With GGA-PBEsol, we obtain for Fe$_2$OsP$_4$Ru [No. 6] a unit cell volume of 96.89 Å³, a number of formula units Z of 1 and a volume per atom of 12.11 Å³. Calculations on ordered Ge$_{0.75}$Sn$_{0.25}$O$_2$ [No. 12] with GGA-PBEsol yield a unit-cell volume (24 atoms) of 242.1 Å³. With r²SCAN, we obtain for In$_3$Sc$_2$Y$_3$ [No. 71] a unit cell volume of 419.4 Å³ and a number of formula units Z of 2. With LDA, we obtain for Cl$_4$H$_2$Pb$_2$ [No. 14] a conventional cell volume (16 atoms) of 373.5 Å³. With PET-OMAD-S+D3(BJ) (machine-learned potential), we obtain for tetragonal KAuCl4 [I4/mcm] a cell volume of 636.2 Å³, a number of atoms in the cell of 24 and a volume per atom of 26.51 Å³. With rMS-RPBEl, we obtain for CdInSbSe [No. 160] a volume of the conventional unit cell (hexagonal axes, 12 atoms) of 395.2 Å³ and a volume per atom of 32.93 Å³. Calculations on Ag$_2$Se$_2$SnTe [No. 36] with r2SCANh yield a unit cell volume (Z = 4) of 712.6 Å³ and a volume per atom of 29.69 Å³. Calculations on CuLa [No. 194] with optPBE-vdW yield a unit-cell volume (8 atoms) of 211.8 Å³ and a volume per atom of 26.48 Å³.